Computed values

Compound & Symmetry & Method & Density [g/cm³] & Energy above competing phases [meV/atom] & Cohesive energy [eV/atom] & States at Fermi level [per eV per atom] \\
\hline
Rh3CuGa2 & P-3m1 & DFT-PBE & 10.39 & -48 & 4.83 & 0.49 \\